Simulation summary

Compound; Space group; Functional; Result
tetragonal Al2AuPtCa; I4mm; r2SCAN meta-GGA; "elastic constant C11 110 GPa; elastic constant C12 83.4 GPa; elastic constant C13 85.5 GPa; elastic constant C33 146 GPa; elastic constant C44 35.6 GPa; elastic constant C66 33.9 GPa"
orthorhombic Rh4ScSi2; Pnma; r2SCAN meta-GGA; "elastic constant C44 130 GPa; elastic constant C55 51.3 GPa; elastic constant C66 92.9 GPa"